Computed values

We ran AM05 on strontium titanium tin oxide (Sr2TiSnO6) in Fm-3m, No. 225 and found that its unit cell volume (40 atoms) is 512.1 Å³. When scandium aluminum nitride (Sc2AlN) in P6_3/mmc, No. 194 is calculated with HSE06, the volume of the unit cell (8 atoms) is 128.5 Å³. When CdIn7Ga2ON9 in P1, No. 1 is calculated with r2SCAN, the unit cell volume (Z = 1) is 294.4 Å³ and the volume per atom is 14.72 Å³. When hcp aluminum in P6_3/mmc, No. 194 is calculated with PBE, the cell volume is 33.25 Å³ and the number of atoms in the cell is 2. We ran r2SCAN on the La-Nb-Ru compound LaNb2Ru2 in I4/mmm, No. 139 and found that its volume of the unit cell (Z = 2) is 208.5 Å³. We ran r2SCAN+D3(BJ) on Cu3Si (tricopper silicide) in Pm-3m, No. 221 and found that its unit cell volume is 46.02 Å³ and its number of atoms in the cell is 4. We ran HSE06 on lithium strontium iodide (Li2SrI4) in C2/m, No. 12 and found that its volume of the unit cell (14 atoms) is 561.3 Å³. When Sr2NbTiO6 in I4/m is calculated with PBE, the unit-cell volume is 255.3 Å³, the number of atoms in the cell is 20 and the volume per atom is 12.77 Å³.